Calculations on AgPtTi₂ (P4/mmm) with MACE-MPA-0 (machine-learned potential) yield a cell volume V of 65.23 Å³, a number of atoms in the cell of 4 and a volume per atom of 16.31 Å³.
With r2SCAN meta-GGA, we obtain for AlMn₂Li (Fm-3m) a cell volume V of 233.6 Å³ and a number of formula units Z of 4.
Calculations on AuPt₃As₈ (R-3) with r2SCAN meta-GGA yield a cell volume V (hexagonal axes, Z = 3) of 671.1 Å³ and a volume per atom of 18.64 Å³.
Calculations on WMoZr₂Te₁₆ (I422) with GGA-PBE yield a cell volume V of 1253 Å³, a number of formula units Z of 2 and a volume per atom of 31.32 Å³.
Calculations on Zr₂CaSrO₆ (Cmmm) with GGA-PBEsol yield a cell volume V of 268.5 Å³, a number of atoms in the cell of 20 and a volume per atom of 13.42 Å³.
With r2SCANh, we obtain for GaAlP₂Te₆Se₂ (P1) a cell volume V of 387.1 Å³ and a number of atoms in the cell of 12.
Calculations on Ir₃AgO₈ (Cmmm) with r2SCAN meta-GGA yield a cell volume V of 265.2 Å³ and a number of atoms in the cell of 24.
Calculations on Zn₈GeSi₇Sb₁₆ (I-4) with HSEsol yield a cell volume V (64 atoms) of 1722 Å³.